Calculated properties

Compound  Space group  Functional  Remark  Result
Zr2CuAl  Pmmm  SCAN  -  unit-cell volume (Z = 1) 71.87 Å³; volume per atom 17.97 Å³
TiS3  Cmcm  r²SCAN+D3(BJ)  -  volume of the conventional unit cell (16 atoms) 298.8 Å³; volume per atom 18.67 Å³
hollandite O₂Ti  -  PET-OMAD-S (machine-learned potential)  -  unit-cell volume (Z = 8) 303.8 Å³
GeTeSe4  Cmmm  PET-OMAD-S (machine-learned potential)  doubtful: it relaxed to a cell whose proportions differ from the given one's by over 8%  cell volume 313.3 Å³; number of formula units Z 2
NbMoN2Br2  P-6m2  PET-OMat-S (machine-learned potential)  -  unit cell volume 99.00 Å³; number of formula units Z 1; volume per atom 16.50 Å³
C₅HfTa₄  C2/m, #12  PET-OMAD-S (machine-learned potential)  -  unit cell volume (20 atoms) 223.1 Å³
Heusler AlNbRu₂  -  PW91  -  volume of the conventional unit cell (16 atoms) 236.5 Å³; volume per atom 14.78 Å³
Ag₂Ca₃Cu  Cmmm, #65  r2SCAN  -  unit cell volume 288.4 Å³; number of formula units Z 2; volume per atom 24.03 Å³
Al₂LaMgPt₂  P-3m1, #164  PBEsol  -  unit cell volume (Z = 1) 115.7 Å³
C₆Nb₃Ta₂Ti  P3m1, #156  PET-MAD-S 1.6 (machine-learned potential)  -  unit cell volume 167.0 Å³; number of atoms in the cell 12
Hf₅N₂  C2/c, #15  r2SCAN  -  unit-cell volume 461.2 Å³; number of formula units Z 4
As₂CuPd₇  I4/mmm, #139  PBEsol  -  unit cell volume 306.7 Å³; number of atoms in the cell 20; volume per atom 15.33 Å³
LuAgPb  P-62m  r2SCAN  -  unit cell volume 212.4 Å³; number of formula units Z 3; volume per atom 23.60 Å³
ordered Cd₀.₂Zn₀.₈Se  I-4m2, #119  PBEsol  -  volume of the conventional unit cell (20 atoms) 469.8 Å³
ordered Hg₀.₅Mg₀.₅Se₀.₅Te₀.₅  Pmn2₁, #31  SCAN  -  cell volume V (8 atoms) 241.8 Å³
Ge₂S₈Sc₈Th  P2/m, #10  r2SCAN  -  unit cell volume (19 atoms) 385.5 Å³
Mo₄ScTa  F-43m, #216  PBEsol  -  cell volume V (Z = 4) 409.3 Å³; volume per atom 17.06 Å³
Al₂C₂NbTi₃  P3m1, #156  LDA  -  unit cell volume 107.6 Å³; number of formula units Z 1
Br₃CdFTl₂  Immm, #71  r²SCAN+rVV10  -  volume of the conventional unit cell (14 atoms) 402.1 Å³; volume per atom 28.72 Å³
LiNO₃  R-3c, #167  PET-OMATPES (a learned potential that was trained on r²SCAN), at its own relaxed structure and not DFT's  -  cell volume V (hexagonal axes) 279.9 Å³; number of atoms in the cell 30
hcp Cd  P6₃/mmc, #194  PBEsol+D3(BJ)  -  unit-cell volume 39.63 Å³; number of atoms in the cell 2
GaIn₃Se₄  Cm, #8  rVV10  -  cell volume 945.5 Å³; number of formula units Z 4
O₄TeTi  Cmmm, #65  PBEsol  -  cell volume V 145.9 Å³; number of atoms in the cell 12
Ir₃Ti₂Zn  C2/m, #12  PBEsol  -  cell volume 170.3 Å³; number of formula units Z 2
Ge₂IrNiPt₂  P-4m2, #115  PBE  -  unit-cell volume (6 atoms) 89.66 Å³
As₂BiPS₆  Pm, #6  PET-MAD-S 1.6+D3(BJ) (machine-learned potential)  -  unit-cell volume (20 atoms) 448.7 Å³; volume per atom 22.44 Å³
alpha-Br₃CsSn  -  PET-OMat-S (machine-learned potential)  -  unit-cell volume (5 atoms) 205.6 Å³
AsMg₃Sb  Pmm2, #25  PET-OMat-S (machine-learned potential)  -  unit cell volume 135.1 Å³; number of atoms in the cell 5
Ba₃O₉Sn₂Zr  P-3m1, #164  MACE-MPA-0 (machine-learned potential)  -  unit cell volume 223.5 Å³; number of atoms in the cell 15
Li₃NaO₄Pt  P1, #1  r2SCAN  -  unit cell volume 199.0 Å³; number of atoms in the cell 18
Mo2ReS5Se  P3m1  PBE+D3(BJ)  -  conventional cell volume 158.1 Å³; number of atoms in the cell 9
ordered Mg₀.₅Hg₀.₅SnAs₀.₅P₁.₅  P1, #1  r2SCAN  -  unit-cell volume 207.0 Å³; number of atoms in the cell 8